First-principles data

When Fe<sub>3</sub>CuLa<sub>4</sub>O<sub>12</sub> (P-1, no. 2) is calculated with PBE+U, the ρ is 6.56 g/cm3.